GeW2O6 [P21/c, monoclinic] | r2SCAN+U | magnetic moment: 0.00 μB per formula unit
Sr3C4Te [C2/m, monoclinic] | r2SCAN+rVV10 | magnetic moment: 0.00 μB/formula unit
cubic molybdenum(VI) fluoride | optB86b-vdW | net magnetic moment: 0.00 μB/formula unit
Pb2OF2 [P42/nmc] | DFT-r2SCAN | magnetic moment: 0.00 μB/formula unit